DFT results

AcCr4Am3O12 (space group Pm) by r2SCAN+U => occupation n_3d per Cr atom 4.1, mean energy of the filled chromium 3d states measured from the valence band edge -3.24 eV, occupation n_6d per Ac atom 1.1, mean energy of the filled actinium 6d states measured from the valence band edge -4.65 eV, occupation n_5f per Ac atom 0.5, mean energy of the filled actinium 5f states measured from the valence band edge -4.09 eV
tetragonal VAg2KO4 (space group #121), (100)-oriented surface, 8.7 Å thick film by PBEsol => surface energy σ 0.34 J/m²
Tb5Al3 (space group P63/mcm) by PBEsol => mean atomic volume 25.9 A^3/atom
LaAgGa (space group Pmma) by r²SCAN => reflectivity at 450 nm 48 %, reflectivity at 550 nm 51 %, reflectivity at 633 nm 48 %, reflectivity at 650 nm 49 %
hexagonal Pt4EuB (space group #191) by r²SCAN => electric field gradient asymmetry η at the boron nucleus 0.00
hexagonal Cu3Pt2Ba (space group #191) by PBEsol => bulk modulus K 118 GPa
Ir2PtZn4 (space group Cmmm) by SevenNet-l3i5 (machine-learned potential) => mean atomic volume 15.7 A^3/atom
orthorhombic ordered In0.25Al0.75P0.75As0.25 (space group #25) by PBEsol => E_f -0.44 eV atom⁻¹
CaYAgIn (space group F-43m) by r²SCAN => Ca–Ag nearest-neighbor distance 3.22 Å, Ca–In nearest-neighbor distance 3.22 Å, Y–Ag nearest-neighbor distance 3.22 Å
W3MoS4Te4 (space group Cm) by optB88-vdW => orientationally averaged effective hole mass (harmonic average) 1.025 mₑ
cubic Fe4GdP12 (space group #204) by r²SCAN => reflectivity at 450 nm 45 %, reflectivity at 550 nm 47 %, reflectivity at 633 nm 45 %, reflectivity at 650 nm 45 %
tetragonal SmTeF (space group #129) by MGGAC => net spin moment 1.75 μB/atom
tetragonal CuPd4La2Ge3 (space group #115) by r²SCAN => optical dielectric constant (real part, 633 nm) -1.5, imaginary part of the relative permittivity at 633 nm 12
orthorhombic IrMgSi2 (space group #63) by r²SCAN => abs. cross section per particle volume (small sphere in water, 400–700 nm) 11 μm²/μm³, abs. cross section per particle volume (small sphere in water, 700–1350 nm) 7.7 μm²/μm³
monoclinic U3Ba2O11 (space group #8) by r2SCAN+U => net spin moment 0.00 μB/atom
tetragonal Au6Cu (space group #123) by r²SCAN (remark: metallic, and in good metals electrons carry most of the heat) => electronic thermal conductivity from the Wiedemann–Franz law at 300 K 120 W/(m·K), B/G ratio 7.09, compressional wave velocity 3.15 km s⁻¹, sound velocity vT (shear mode) 1.09 km s⁻¹, average acoustic velocity 1.23 km s⁻¹, Debye temperature (ΘD) 140 K, minimum lattice thermal conductivity κ_min 0.43 W/(m·K)